DFT results

Calculations on tetragonal Ag2F3 [P4/mmm, tetragonal] with MGGAC yield a DOS within ~0.2 eV of EF of 0.391 states/eV per atom.
Calculations on tetragonal Ti5WFe4 [P4/mmm, tetragonal] (at a pressure of 4 GPa) with mTASK yield a DOS within ~0.2 eV of EF of 0.341 states/eV per atom.
Calculations on orthorhombic Co3Al2Ge2 [Immm, orthorhombic] (+1% (100) biaxial strain, out-of-plane dimension fixed) with SOGGA yield a DOS within ~0.2 eV of EF of 0.480 states/eV per atom.
Calculations on tetragonal Ti2Co2Al(1 0 0) [P4/mbm, tetragonal] (slab thickness = 13.5 Å) with LDA yield a DOS within ~0.2 eV of EF of 0.714 states/eV per atom.
With optB88-vdW, we obtain for LaGa6Pd [P4/mmm] (remark: doubtful) a DOS within ~0.2 eV of EF of 0.333 states/eV per atom.
With HSE, we obtain for monoclinic Y2Mn2Ga2B [C2/m, monoclinic] ((100) in-plane biaxial strain of +0.5%) a DOS within ~0.2 eV of EF of 0.365 states/eV per atom, an energy relative to the unstrained structure of 0.546 meV per atom and a mean in-plane stress σ∥ (positive = tensile) of 0.998 GPa.
With HSE, we obtain for trigonal Ti6Ta2Mo(0001) [P-3, trigonal] (slab thickness = 8.4 Å) (remark: doubtful: the cells may differ in a second way, such as a distortion that only some of them made, so their differences needn't come from the stated change) a DOS within ~0.2 eV of EF of 0.854 states/eV per atom.
Calculations on Au3BiO6 [Cmmm] with r²SCAN yield a DOS within ~0.2 eV of EF of 0.489 states/eV per atom.
Calculations on tetragonal InBi [P4/nmm, tetragonal] (+0.75% [100]/[001] shear strain) with HSE yield a DOS within ~0.2 eV of EF of 0.213 states/eV per atom, an average electron speed at the Fermi level of 7.225 10⁵ m/s, an energy relative to the unstrained structure of 0.156 meV per atom and a τ_shear of 0.220 GPa.
With r²SCAN, we obtain for orthorhombic WAg(1 0 0) [Cmme, orthorhombic] (slab thickness = 6.3 Å) a DOS within ~0.2 eV of EF of 0.548 states/eV per atom.
With GGA-PBEsol, we obtain for tetragonal RhCo(1 1 0) [P4mm, tetragonal] (slab thickness = 7.4 Å) a DOS within ~0.2 eV of EF of 1.661 states/eV per atom, a spin polarisation of the electronic states near the Fermi level of -18.91 % and a maximum local spin moment of 1.898 μB.
Calculations on tetragonal ZnAu5P [P4/mmm, tetragonal] with r²SCAN (remark: doubtful) yield a DOS within ~0.2 eV of EF of 0.355 states/eV per atom.
With r²SCAN, we obtain for WNi3 [I4/mmm] a DOS within ~0.2 eV of EF of 0.644 states/eV per atom, an average electron speed at the Fermi level of 3.265 10⁵ m/s, a free-carrier plasma energy averaged over all directions of 4.310 eV, a Drude plasma frequency for light polarized in the basal plane of 4.953 eV, a (ρλ)_avg over directions of 9.886 10⁻¹⁶ Ω m² and an ab-plane ρ × λ of 7.557 10⁻¹⁶ Ω m².
With vdW-DF-cx, we obtain for orthorhombic Mn4Fe2InGa [Pmmm, orthorhombic] a DOS within ~0.2 eV of EF of 0.969 states/eV per atom, a spin polarisation of the electronic states near the Fermi level of 2.46 % and a maximum local spin moment of 2.483 μB.
Calculations on Ti2NbAu [Fm-3m] with HSE yield a DOS within ~0.2 eV of EF of 0.381 states/eV per atom, an average electron speed at the Fermi level of 3.426 10⁵ m/s, a VRH shear modulus G of 60.08 GPa, a Young's modulus (Voigt–Reuss–Hill average) of 160.4 GPa, a c11 of 275.1 GPa and a c12 of 105.0 GPa.
Calculations on rhombohedral HfZrVN2 [R3m, rhombohedral] with HSE yield a DOS within ~0.2 eV of EF of 0.349 states/eV per atom.
With r²SCAN, we obtain for trigonal CoAl3(10-10) [P-3m1, trigonal] (slab thickness = 14.6 Å) a DOS within ~0.2 eV of EF of 0.468 states/eV per atom, a spin polarisation of the electronic states near the Fermi level of -19.27 % and a maximum local spin moment of 1.190 μB.
Calculations on CaPt3B [P4mm] with optPBE-vdW yield a DOS within ~0.2 eV of EF of 0.348 states/eV per atom.
Calculations on monoclinic MoIr5(1 0 0) [C2/m, monoclinic] (slab thickness = 12.2 Å) with GGA-PBEsol yield a DOS within ~0.2 eV of EF of 1.007 states/eV per atom.
With rev-vdW-DF2, we obtain for trigonal HfZrSe2Te2 [P-3m1, trigonal] a DOS within ~0.2 eV of EF of 0.268 states/eV per atom.
Calculations on orthorhombic Pt3GeSi2 [C222, orthorhombic] (lattice fixed to that of Pt3PdSi2) with r²SCAN yield a DOS within ~0.2 eV of EF of 0.321 states/eV per atom.
Calculations on tetragonal NiAu2Zn3 [P4/mmm, tetragonal] with HSE yield a DOS within ~0.2 eV of EF of 0.273 states/eV per atom.
With r2SCAN+rVV10, we obtain for orthorhombic HfV2C2 [Immm, orthorhombic] a DOS within ~0.2 eV of EF of 0.335 states/eV per atom.
With r²SCAN, we obtain for CrB-type NiB (-1.5% [010] uniaxial strain) a DOS within ~0.2 eV of EF of 0.271 states/eV per atom, an average electron speed at the Fermi level of 4.725 10⁵ m/s, an energy relative to the unstrained structure of 2.241 meV per atom and a uniaxial stress (tension positive) of -6.227 GPa.